First-principles data

formula  space group  system  theory  remark  result
Pr3Ga3Ge2O10S3  P-62c  -  LAK  -  lattice constant a 10.194 Å; lattice constant c 7.484 Å
half-Heusler HfPdSn  F-43m  -  DFT-r2SCAN  -  largest Pockels coefficient 1.07 pm/V; largest n3r 76.6 pm/V; largest n3r over the permittivity along the field 3.59 pm/V; refractive index 4.158
FeI2Br  Imm2  -  DFT-HSE06  -  calculated band gap 1.5 eV
ScZr2O3 (10-11)  P-62m  -  DFT-r2SCAN  -  work function 3.1 eV
BaCaGa4O8  Imm2  point defect Va_{O}^0, site 4c at 0.19 0 0.56, O-rich  DFT-r2SCAN  -  unrelaxed formation energy 4.82 eV; change of net moment 0.0 μB
RbLiSe  P4/nmm  -  PET-OMat-S (machine-learned potential)  -  bulk modulus 21 GPa
glassy AgSiS (atomic ratio Ag:Si:S = 8:29:63)  -  -  r2SCAN+rVV10  a learned potential made the glass; this method failed its lab check; its conductivities tend to be low  Allen-Feldman thermal conductivity (600 K) 0.322 W/(m K)
Na2NpPuN4  P2/m  -  DFT-r2SCAN  -  nearest neighbours (Np–N) 2.13 Å; nearest neighbours (Pu–N) 2.32 Å; nearest neighbours (Na–N) 2.60 Å
θ-Al2Cu  I4/mcm  -  DFT (LDA)  -  density of states within about 0.2 eV of the Fermi level 0.336 states/eV per atom
Y6SbTe5  C2/m  -  r2SCAN+rVV10  -  mean interband ε2 from 800 to 2500 nm 3.6
CaFe2O4-type strontium yttrium oxide  -  -  DFT-r2SCAN  -  hole mass (along c) 2.5 m_e; hole mass (along a) 3.1 m_e; hole mass (along b) 3.8 m_e
double perovskite Ba2MgMoO6  -  -  DFT-r2SCAN  -  energy of formation -2.9 eV per atom
Mg2Ir3PtSi4  P-4m2  193Ir Mössbauer effect  DFT-r2SCAN  -  mean isomer shift against Ir metal 0.96 mm/s
MgMoBr6  R-3  -  DFT-HSE06  -  elastic constant C44 18.91 GPa; largest spin moment on one atom 1.652 μB; Poisson's ratio (Hill average) 0.222; longitudinal speed of sound in a polycrystal 3.168 km/s; transverse speed of sound in a polycrystal 1.894 km/s; elastic Debye temperature 205.8 K
BeZnGe2As4  I-4  -  r2SCAN + spin-orbit coupling  The undoped crystal's own electrons and holes change the coefficient by 10 μV/K or more up to 10¹⁸ per cm³ at 900 K, and the second set's often at heavier doping and lower temperature too. Those values hang on the gap, and on giving electrons and holes the same relaxation time. r2SCAN usually makes a gap too narrow. HSE06 gives these bands a gap of 1.20 eV  undoped Seebeck coefficient with scattering by density of states (600 K) -317 μV/K; undoped Seebeck coefficient with scattering by density of states (900 K) -163 μV/K
MgRu5Ga6  Immm  -  DFT-r2SCAN  -  plasma frequency 3.78 eV; rms Fermi velocity 6.18 ×10⁵ m/s; resistivity times mean free path 22.1 ×10⁻¹⁶ Ω m²; lowest plasma frequency 2.97 eV; highest plasma frequency 4.58 eV; resistivity times mean free path along best axis 17.6 ×10⁻¹⁶ Ω m²